First-principles data

Crystal & Space group & Functional & Result \\
\hline
orthorhombic OsB$_{2}$ & Pmmn & PBE & volume of the conventional unit cell 55.61 Å³; number of atoms in the cell 6 \\
2H-WSe$_{2}$ & - & LDA & unit cell volume 117.1 Å³; number of atoms in the cell 6 \\
1T-SnSe$_{2}$ & P$\bar{3}$m1 & PBE+D3(BJ) & conventional cell volume 76.70 Å³; number of formula units Z 1 \\
Hf2 Nb1 Se2 Te4 & P3m1 & rVV10 & unit cell volume 253.7 Å³; number of atoms in the cell 9 \\
Eu1 In2 Ir1 & Cmcm & r²SCAN & cell volume V (16 atoms) 368.2 Å³ \\
As4 B3 Ga3 Sb2 & P3m1 & PET-MAD-S 1.6 (machine-learned potential) & unit cell volume (12 atoms) 235.7 Å³; volume per atom 19.64 Å³ \\
TaRuAl & I4mm & r²SCAN & cell volume V (Z = 2) 91.18 Å³; volume per atom 15.20 Å³ \\
Ca2 Co1 Ni1 P4 Pt2 & C222 & HSE06 & conventional cell volume 312.1 Å³; number of atoms in the cell 20 \\